{"formula": "rhombohedral BiFrF6", "sg": "#148", "xc": "r2SCAN", "remark": "doubtful: two programs disagree under PBEsol", "volume of the conventional unit cell (hexagonal axes, Z = 3) [Å³]": 471.9, "volume per atom [Å³]": 19.66}
{"formula": "tetragonal ZnHgMg2S4", "sg": "#115", "xc": "PET-MAD-S 1.6 (machine-learned potential)", "volume of the conventional unit cell [Å³]": 181.5, "number of formula units Z": 1, "volume per atom [Å³]": 22.68}
{"formula": "Cs2WO4", "sg": "Pnma", "xc": "r2SCAN+rVV10", "volume of the conventional unit cell [Å³]": 631.7, "number of formula units Z": 4}
{"formula": "KCuTe", "sg": "P63/mmc", "xc": "HSE06", "volume of the conventional unit cell (6 atoms) [Å³]": 175.6}